DFT results

Q: What does r2SCAN shifted to the HSE06 gap give for monoclinic Ba4Ta2O9 [C2/c, #15]?
A: The n(589 nm) nearly ⊥ ab is 1.99, the refractive index at 589 nm in a direction 7° from the a axis is 2.02 and the n_b(589 nm) is 2.03.

Q: What does r2SCAN+rVV10 give for orthorhombic Fr2AgBi [Cmcm, #63]?
A: The electric field gradient V_zz at Fr is -11.0 ×10²¹ V/m², the francium electric field gradient (EFG) asymmetry parameter is 0.21, the electric field gradient V_zz at Ag is -18.9 ×10²¹ V/m², the silver electric field gradient (EFG) asymmetry parameter is 0.07, the electric field gradient V_zz at Bi is -22.8 ×10²¹ V/m² and the bismuth electric field gradient (EFG) asymmetry parameter is 0.75.

Task: estimate the r2SCAN with HSE06 band edges result for a boron atom occupying a silicon lattice site (B_Si) in γ-Si3N4 [Fd-3m, #227] (lattice site 8a (0.12 0.12 0.12), growth environment most favourable for its incorporation).
Answer: defect formation energy at mid-gap 2.86 eV

Q: What does DFT (r2SCAN) give for monoclinic Ta4Nb4Mo3 [C2/m, #12]?
A: The total DOS at the Fermi energy calculated with SOC is 0.99 per eV per atom.

Q: What does DFT-PBEsol give for hexagonal YIrBi [P-62m, #189]?
A: The softest optical mode frequency at q = 0 (negative if unstable) is 67.85 1/cm.

Q: What does DFT (r2SCAN) give for monoclinic Y6P2NS3 [C2/m, #12]?
A: The n(Y 4d) per atom summed over filled states is 1.9, the barycentre of the filled part of the Y 4d band referenced to the Fermi energy is -3.54 eV, the n(P 3p) per atom summed over filled states is 3.9, the barycentre of the filled part of the P 3p band referenced to the Fermi energy is -3.33 eV, the n(N 2p) per atom summed over filled states is 4.2 and the barycentre of the filled part of the N 2p band referenced to the Fermi energy is -3.72 eV.

Q: What does DFT (r2SCAN) give for monoclinic CsUO2(SeO3)Cl [P21/c, #14]?
A: The stiffness matrix element C46 is 0.7 GPa.

Task: estimate the r2SCAN + spin-orbit coupling result for tetragonal CsAgCl3 [I4/mmm, #139] (remark: The undoped crystal's own electrons and holes change the coefficient by 10 μV/K or more up to 10²¹ per cm³ at 300 K, up to 10²¹ at 600 K and up to 10²¹ at 900 K, and the second set's often at heavier doping and lower temperature too. Those values, of which some even have their sign reversed, hang on the overlap, and on giving electrons and holes the same relaxation time. r2SCAN can close a real gap. HSE06 gives these bands no gap).
Answer: thermopower of the undoped material at room temperature assuming DOS-proportional scattering 18 uV/K, thermopower of the undoped material at 600 K assuming DOS-proportional scattering 30 uV/K and thermopower of the undoped material at 900 K assuming DOS-proportional scattering 32 uV/K

Q: What does DFT (r2SCAN) give for tetragonal MgAs4 [P41212, #92]?
A: The frequency of the strongest IR mode is 251 1/cm, the integrated molar absorption coefficient of the strongest IR band is 177 km/mol, the IR intensity summed over all modes is 801 km/mol and the highest LO frequency of the IR-active modes is 300 1/cm.

Q: What does DFT (r2SCAN) give for monoclinic Bi3TiTaO9 [P21, #4]?
A: The inverse volume compressibility is 77.6 GPa.

Task: estimate the r2SCAN+U result for tetragonal PbMn(SO4)2 [P43212, #96].
Answer: energy above the hull (EAH) 0.0 meV/atom, crystallographic density D_x 4.76 g/cm3 and E_form (SOC) -1.738 eV per atom

Q: What does PET-OMAD-S (machine-learned potential) give for RuCuAl4 [P3m1]?
A: The compression modulus is 108 GPa.

Task: estimate the hybrid DFT (HSE06) result for tetragonal BaZnAgGe2 [I-4m2, #119] (remark: doubtful: it includes the strain energy of another functional's geometry).
Answer: formation energy per atom -0.39 eV per atom

Q: What does DFT (r2SCAN) give for Fe5NiRh2 [I4/mmm] (remark: metallic, and in good metals electrons carry most of the heat)?
A: The bulk/shear modulus ratio is 2.23, the longitudinal wave speed c_L is 5.93 km s⁻¹, the shear wave velocity is 3.14 km s⁻¹, the average sound velocity is 3.51 km s⁻¹, the Debye temperature is 450 K and the κ_min is 1.3 W/(m K).

Task: estimate the HSE06 + spin-orbit coupling result for p-type transport in triclinic hilgardite (Ca2B5O9Cl·H2O) [P1, #1].
Answer: Seebeck coefficient S at T = 900 K and doping concentration 1e+18 cm⁻³ 794 uV/K, Seebeck coefficient S at T = 900 K and doping concentration 1e+19 cm⁻³ 596 uV/K, Seebeck coefficient S at T = 900 K and doping concentration 1e+20 cm⁻³ 397 uV/K and Seebeck coefficient S at T = 900 K and doping concentration 1e+21 cm⁻³ 194 uV/K

Q: What does r2SCAN with HSE06 band edges give for a film of Ca2In on InGaAs2(001) (remark: this method failed its lab check)?
A: The electron barrier height is -0.62 eV and the hole barrier height is 1.14 eV.